First-principles data

r²SCAN+rVV10 gives KNaPtSiTe4 (space group No. 140) a cell volume of 940.8 Å³ and a number of formula units Z of 4.

r²SCAN gives Th2NiP2 (space group No. 194) a unit cell volume (10 atoms) of 208.8 Å³.

r²SCAN+rVV10 gives K2Hf3Se3S3 (space group No. 8) a volume of the conventional unit cell (22 atoms) of 546.7 Å³ and a volume per atom of 24.85 Å³.

PBEsol predicts that PtCoNi6 (space group No. 166) has a cell volume (hexagonal axes, Z = 3) of 267.9 Å³.

r²SCAN predicts that Ca4Gd3At17 (space group C2/m) has a unit cell volume (96 atoms) of 4565 Å³.

SevenNet-l3i5+D3(BJ) (machine-learned potential) gives ordered Ba0.5Ca0.5Ge2O5 (space group No. 1) a unit-cell volume of 196.8 Å³ and a number of atoms in the cell of 16.

rigid-ion Morse (force field) predicts that lithium niobate-type magnesium titanate has a unit cell volume (hexagonal axes, Z = 6) of 308.6 Å³.

rVV10 gives WMoS2Te2 (space group No. 187) a unit-cell volume of 133.8 Å³ and a number of formula units Z of 1.

r²SCAN predicts that Ca2MnTcN4 (space group Pmmn) has a unit cell volume of 224.3 Å³, a number of formula units Z of 2 and a volume per atom of 14.02 Å³.

r²SCAN+rVV10 gives Tl8S3I2 (space group C2/m) a volume of the conventional unit cell (26 atoms) of 909.0 Å³ and a volume per atom of 34.96 Å³.

r²SCAN+rVV10 predicts that AgZn4S4Cl (space group No. 198) has a cell volume V (40 atoms) of 797.2 Å³.

rVV10 gives ZnBiI (space group No. 63) a cell volume of 443.0 Å³ and a number of atoms in the cell of 12.